Computed values

CeH2CP2O6 [C2/m] (at 300 K) was studied in r²SCAN+U, where its lattice thermal conductivity (a) equals 3.5 W/(m K), its lattice thermal conductivity (b) equals 4.7 W/(m K) and its lattice thermal conductivity (c) equals 4.6 W/(m K).

Within MACE-MPA-0 (machine-learned potential), Ru2V [No. 71] ((100) plane strained biaxially by +1.6%) is found to have an energy relative to the unstrained cell of 10.02 meV/atom and a mean in-plane stress, positive in tension of 7.032 GPa.